DFT results

* vanadium tetrafluoride (I4/mmm), element: V: r2SCAN+U+V average linear-response Hubbard U (r2SCAN) 5.51 eV, average metal–ligand intersite Hubbard V from linear response (r2SCAN) 1.23 eV